- trirutile CoSb2O6: r²SCAN+D4 (remark: in its own antiferromagnetic order) net moment 0.00 μB/formula unit
- hexagonal YInF6 (yttrium indium fluoride) in P-6: r²SCAN+rVV10 net moment 0.00 μB/formula unit
- PrAl2Si2 in P-3m1: vdW-DF-cx (remark: 4f moments left out) net moment 0.00 μB/formula unit
- trigonal CoZnO2 (cobalt zinc oxide) in P3m1: LDA (remark: not the ground state) net moment 2.61 μB/formula unit
- SrLaNi10 in P6/mmm: r2SCAN net moment 4.36 μB/formula unit
- trigonal TaVC (tantalum vanadium carbide) in P3m1: r2SCAN net moment 0.00 μB/formula unit
- rhombohedral Ca4TiSn3O12 (calcium titanium tin oxide) in R-3: MS2 net moment 0.00 μB/formula unit
- tetragonal CsNa2TaS4 (cesium sodium tantalum sulfide) in I-42m: r2SCAN net moment 0.00 μB/formula unit
- monoclinic La2Zr3Si4 (lanthanum zirconium silicide) in P2_1/c: r2SCAN net moment 0.56 μB/formula unit
- LaCu2F6 in C2/m: WC net moment 1.00 μB/formula unit
- tetragonal Ba8HfTi7O24 (barium hafnium titanium oxide) in I4mm: HSE06 net moment 0.00 μB/formula unit
- monoclinic Cr2GeTe3 in P2_1/m: r²SCAN+rVV10 (remark: the magnetic order is undecided) net moment 6.4 μB/formula unit